DFT results

Calculations on Cu13Ta6Nb6O36 (C2/m) (compare: mixture) with PBEsol against the same mixture relaxed again yield a PBEsol energy relative to the mixture of competing phases of 63 meV atom⁻¹.